DFT results

Formula; Symmetry; Functional; Result
layered hexagonal AlN; #194; PBE+D3(BJ)-ATM; "unit cell volume 39.02 Å³; number of atoms in the cell 4"
zinc-blende TaC; -; LAK; unit cell volume (8 atoms) 114.1 Å³
BaCd(SO4)2; R-3m; HSE06; unit cell volume (hexagonal axes, 36 atoms) 470.9 Å³
orthorhombic intermetallic ScCoSn; #69; PET-OMat-S (machine-learned potential); unit cell volume (24 atoms) 433.1 Å³
monoclinic intermetallic TiRh₂Al₃; #6; r2SCAN+SOC; "unit cell volume 87.40 Å³; number of formula units Z 1; volume per atom 14.57 Å³"
TiNbCo4; Pmma; PET-OMat-S (machine-learned potential); "unit cell volume (Z = 2) 149.3 Å³; volume per atom 12.44 Å³"
monoclinic barium manganese vanadium fluoride BaMnVF₇; #15; r2SCAN+U; unit cell volume (Z = 8) 1067 Å³
monoclinic ordered AgBTe₁.₅Se₀.₅; #5; HSE06; unit cell volume (16 atoms) 364.6 Å³
tetragonal zinc aluminum tin oxide ZnAl₂SnO₅; #107; r2SCAN+rVV10; unit cell volume (Z = 2) 234.0 Å³
monoclinic intermetallic Cu₂AgZn; #6; r2SCAN; "unit cell volume (Z = 1) 53.96 Å³; volume per atom 13.49 Å³"
Co2Ga2Ge; P-3m1; PBEsol; "unit cell volume 66.00 Å³; number of formula units Z 1; volume per atom 13.20 Å³"
tetragonal intermetallic SrCuSn; #129; HSE06; "unit cell volume 158.0 Å³; number of formula units Z 2"
α-Cr; -; BLYP; "unit cell volume (2 atoms) 24.46 Å³; volume per atom 12.23 Å³"
Au4Al; Cmmm; PET-OMat-S (machine-learned potential); unit cell volume (10 atoms) 185.0 Å³
monoclinic Be₃CuSe₂Te₂; #5; PBEsol; unit cell volume (Z = 2) 319.9 Å³
AgCdGaSe3; I-42d; HSE06; "unit cell volume 1266 Å³; number of atoms in the cell 48; volume per atom 26.38 Å³"
monoclinic ordered CsK₀.₅Rb₀.₅AuP; #6; AM05; "unit cell volume 258.6 Å³; number of atoms in the cell 8"
GeIBr; C2/m; rVV10; unit cell volume (Z = 4) 402.3 Å³
Hf4NiCuP2; Pm; r2SCAN; "unit cell volume 130.1 Å³; number of atoms in the cell 8"
BiAsS3; P212121; r2SCAN+rVV10; unit cell volume (Z = 4) 486.4 Å³
monoclinic potassium oxide KO; #12; HSE06; "unit cell volume (8 atoms) 159.6 Å³; volume per atom 19.95 Å³"
tetragonal Sc₄InGe₃O₄; #115; r2SCAN; "unit cell volume (Z = 1) 195.2 Å³; volume per atom 16.27 Å³"
tetragonal intermetallic PtPb₂; #140; r2SCAN+rVV10; "unit cell volume 280.6 Å³; number of formula units Z 4"
Ca2MgNi2O6; Amm2; SevenNet-l3i5 (machine-learned potential); unit cell volume (Z = 4) 520.4 Å³
cubic ordered Cs₀.₇₅K₀.₂₅H; #221; PBEsol; unit cell volume (8 atoms) 232.1 Å³
monoclinic ruthenium germanide RuGe₂; #12; r2SCAN; "unit cell volume (12 atoms) 186.7 Å³; volume per atom 15.56 Å³"
tetragonal intermetallic CaAl₂; #139; LAK; unit cell volume (Z = 2) 131.1 Å³
MgOsO4; Cmmm; r2SCAN; "unit cell volume 130.0 Å³; number of formula units Z 2; volume per atom 10.83 Å³"
orthorhombic rubidium tin telluride Rb₂SnTe₄; #62; r2SCAN; "unit cell volume 1144 Å³; number of atoms in the cell 28"
orthorhombic hafnium titanium arsenide HfTi₄As₃; #62; r2SCAN; "unit cell volume 529.0 Å³; number of formula units Z 4"
Pb2CGe; Cm; r2SCAN; "unit cell volume (Z = 4) 396.5 Å³; volume per atom 24.78 Å³"
tetragonal potassium aluminum sulfide KAlS₂; #122; r2SCAN; unit cell volume (16 atoms) 400.7 Å³